DFT results

* Ag₂SiSeTe₂ in Cmc2₁, no. 36: HISS+SOC calculated electronic band gap 1.3 eV
* AgHg2GaS4 in I-42m: DFT-r2SCAN K_0 63 GPa
* RbNaLiTlF6 in P21: DFT-r2SCAN shear elastic modulus 18 GPa, Young's modulus E 46 GPa
* MgScInI₆ in P312, no. 149: r2SCAN+rVV10 electron mass m* in the basal (ab) plane 3.1 m_e, conduction-band effective mass along c 2.6 m_e
* laurionite (lead hydroxychloride): r2SCAN shifted to the HSE06 gap + spin-orbit coupling static refractive index n(0) 2.09, high-frequency dielectric constant 4.36, n(589 nm) 2.16, long-wavelength birefringence 0.056, birefringence at 589 nm 0.069, Abbe number (ν_d) 19
* alpha-hafnium oxide phosphate in C2/m, no. 12, at 300 K: DFT-r2SCAN v_median of heat carriers along the axis of largest κ 2.8 km/s, median phonon lifetime (heat-carrying modes, κ_max direction) 7.5 ps
* KPbSb in P4/nmm, no. 129: PET-OMAD-S (machine-learned potential) V/N 38 Å³ per atom
* C₁₂H₁₆N₄O₆S in P2₁, no. 4: r2SCAN+rVV10 V_zz at the S nucleus -22.6 ×10²¹ V/m², EFG asymmetry parameter η at the S site 0.82, size of the S NMR quadrupolar coupling C_Q 37.9 MHz, highest ν_NQR(S) 21.0 MHz
* GeSi₃C₄ in P-4m2, no. 115, +1.5% uniaxial strain along [001]: DFT-PBEsol (remark: without LO-TO splitting) maximum zone-center phonon frequency (no LO-TO splitting) 886 cm⁻¹
* zirconium(IV) nitride in Pnma, no. 62, O(N) defect, site 4c at 0.01 0.25 0.77, in equilibrium with the phases into which the crystal would decompose: r2SCAN with HSE06 band edges (remark: further charges may be stable) formation energy at the VBM for charge state +1 -1.54 eV
* LiHfIrGe in F-43m, no. 216: DFT-PBEsol length of lattice vector a 6.185 Å, density ρ 12.64 g/cm3, average nearest-neighbor distance 2.678 Å
* Al(TeO3)F in P21/c, electrons: HSE06 + spin-orbit coupling largest ratio of power factor to scattering time at 300 K 13 ×10¹⁰ W/(m K² s), largest ratio of power factor to scattering time at 600 K 24 ×10¹⁰ W/(m K² s), largest ratio of power factor to scattering time at 900 K 31 ×10¹⁰ W/(m K² s)
* MgNiCuGa in F-43m, no. 216: DFT-r2SCAN Bader partial charge averaged over Mg sites 1.59 e, Bader partial charge averaged over Ni sites -0.83 e, Bader partial charge averaged over Cu sites -0.60 e, Bader partial charge averaged over Ga sites -0.17 e
* ThCu₄Au in F-43m, no. 216: DFT-r2SCAN density ρ 12.11 g/cm3, E_hull (compound itself excluded from the hull) -10 meV per atom, cohesive energy of the solid 4.46 eV atom⁻¹, DOS at E_F 0.51 per eV per atom
* Ti₄AlC₂Sb in P-6m2, no. 187: DFT-r2SCAN D(E_F) with spin-orbit interaction 0.36 per eV per atom
* Ti₂CrH₂ in I4/mmm, no. 139: DFT-r2SCAN enthalpy of formation -0.2 eV atom⁻¹
* BiAlSe2F4 in P21/c: r2SCAN+rVV10 calculated direct gap E_g^dir 1.38 eV
* Hf₂NiIr₃Si₄ in P-4m2, no. 115: DFT-r2SCAN imaginary part of the interband dielectric function at 3 eV 12, imaginary part of the interband dielectric function at 5 eV 9.1
* Cr₃N₂ in R-3c, no. 167, neutral V(Cr) defect, 40-atom cell: DFT-PBEsol (remark: doubtful) mean radial displacement of the defect's first coordination shell (positive outward) 0.032 Å, largest displacement magnitude among host-lattice atoms 0.071 Å
* Sr2OIBr in Ima2: WC ΔE_mix vs. Ibam Sr₂OI₂ and Ibam Sr₂OBr₂ 9.859 meV per atom
* CmZn3As3 in R-3: DFT-r2SCAN electron effective mass m_n* (density of states) 0.65 m_e, effective density of states at the conduction band edge at 300 K 1.3e+19 per cm³, energy of the next same-spin conduction band above the lowest conduction band 0.06 eV, hole effective mass 0.45 m_e, effective hole mass for density of states calculations 0.73 m_e, hole effective density of states (Nv) at 300 K 1.6e+19 per cm³
* CaBiCoO5 in P21/c: r2SCAN+U (remark: without LO-TO splitting) maximum zone-center phonon frequency (no LO-TO splitting) 669 cm⁻¹
* Au₃BiSe₄ in I-42m, no. 121: DFT-r2SCAN V/N 28 Å³ per atom
* LiBaCeCl₆ in P-31c, no. 163: r2SCAN+U energy above the ground-state hull 63 meV per atom, density ρ 2.98 g/cm3
* Ce₂NBr₃ in I4₁/a, no. 88: DFT-HSE06 calculated electronic band gap 3.8 eV
* PdZr₂S₄ in Cm, no. 8: DFT-HSE06 calculated electronic band gap 1.1 eV
* AgCuAl₂O₄ in P-6m2, no. 187, +0.5% biaxial strain in the (0001) plane: DFT-r2SCAN lowest zone-center optical phonon frequency (negative if imaginary) 61.56 cm⁻¹, mean κ_lat (T = 300 K) 37.64 W m⁻¹ K⁻¹, κ_L perpendicular to c at 300 K 41.51 W m⁻¹ K⁻¹, lattice thermal conductivity κ_L along c at 300 K 29.91 W m⁻¹ K⁻¹, lattice thermal conductivity (κ_xx + κ_yy + κ_zz)/3 at 300 K with one isotope per element 38.05 W m⁻¹ K⁻¹
* Ca₃Cu₂Al₂ in Pbcm, no. 57: DFT-r2SCAN Ca 3d projected DOS at the Fermi level (states/eV per Ca atom) 0.42, Cu 3d projected DOS at the Fermi level (states/eV per Cu atom) 0.10, Al 3p projected DOS at the Fermi level (states/eV per Al atom) 0.68
* NbV2W in Fm-3m: DFT-r2SCAN nearest-neighbour bond length d(Nb–V) 2.69 Å, nearest-neighbour bond length d(V–W) 2.69 Å
* C₂₂H₃₄MnN₆O₁₂ in P-1, no. 2: r2SCAN+rVV10 shifted to the HSE06 gap principal refractive index at 589 nm (34° from b) 1.57, principal refractive index at 589 nm (56° from b) 1.72, principal index of refraction at λ = 589 nm with vibration direction 21° from c 1.79
* Al2NP in Pmc21: r2SCAN+D3(BJ) calculated minimum direct band gap 1.170 eV
* Ca₄Ag₃Si in R-3m, no. 166: DFT-r2SCAN reflectance dip wavelength 480 nm, reflectance at the dip 38 %